Calculated properties

Ba5B3O9Cl (space group C2221) was studied in r²SCAN (remark: signs depend on the cell's orientation), where its d14 coefficient equals -1.4 pC/N, its d25 coefficient equals -11.6 pC/N and its d36 coefficient equals 7.3 pC/N.

Free carriers (electrons) in ZnSr2Te2F2 (space group P-4m2) was studied in HSE06 + spin-orbit coupling, where its maximum PF/τ at 300 K equals 19 ×10¹⁰ W/(m K² s), its maximum PF/τ at 600 K equals 50 ×10¹⁰ W/(m K² s) and its maximum PF/τ at 900 K equals 76 ×10¹⁰ W/(m K² s).